Computed values

Q: What does r2SCAN meta-GGA give for monoclinic ordered FeAs₀.₅P₀.₅ (space group P2₁/m)?
A: The max. atomic moment is 1.62 μB, the magnetic polarization J is 0.00 T, the magnitude of the spin polarisation P at the Fermi energy is 0.0 % and the ferromagnetic stabilization energy relative to the lowest competing magnetic order is -122 meV per magnetic atom.

Q: What does r2SCAN meta-GGA give for hexagonal manganese sulfide (MnS) (space group P6₃/mmc)?
A: The crystal density is 4.24 g cm⁻³ and the E_coh is 4.18 eV/atom.
Measurements on MnS (NaCl type, Fm-3m) find a cohesive energy of 182.6 kcal/mol. Measurements on MnS (cubic) find a density of 3.99 g/cm³ (298 K).

Task: estimate the r2SCAN+rVV10 result for monoclinic Al₃F₁₃Ga₂K₂ (space group C2/m).
Answer: formation enthalpy -3.3 eV/atom

Q: What does r2SCAN meta-GGA give for TiMoN (space group I41md) (on the lattice of TiMoC)?
A: The N(E) within ~0.2 eV of E_F is 0.850 states/eV per atom, the Drude plasma energy ħω_p averaged over directions is 3.643 eV, the free-carrier plasma energy in the ab plane is 3.956 eV, the Drude plasma energy ħω_p along the c axis is 2.917 eV, the orientation-averaged ρλ product is 10.53 10⁻¹⁶ Ω m² and the ρλ figure of merit for basal-plane transport is 8.956 10⁻¹⁶ Ω m².